Computed values

Compound & Space group & measured & Method & Result \\
\hline
BaSrPtO4 & I4mm & - & r2SCAN meta-GGA & heat of formation -2.04 eV per atom \\
DyOsB$_{2}$ & Pnma, #62 & - & r2SCAN meta-GGA & unscreened plasma frequency 1.93 eV; root-mean-square Fermi velocity 2.22 ×10⁵ m/s; ρλ 31.8 ×10⁻¹⁶ Ω m²; minimum plasma frequency 1.70 eV; highest plasma frequency ω$_{p}$ in any direction 2.14 eV; ρ × λ (best axis) 27.0 ×10⁻¹⁶ Ω m² \\
Ni2MnGa & Fm-3m & ordered moment 0.24 μB (L2_1, for Ni, extrapolated to 0 K, polarised neutron scattering), ordered moment 2.74 μB (L2_1, for Mn, extrapolated to 0 K, polarised neutron scattering) & rVV10 & m$_{spin}$(Ni) 0.38 μB; m$_{spin}$(Mn) 3.25 μB \\
cubic bismuth germanate (110) on cubic calcium fluoride (110) & - & - & r2SCAN+rVV10 & work of interfacial separation 0.795 J m-2; shortest film–substrate distance 1.85 Å; interface dipole 1.30 eV \\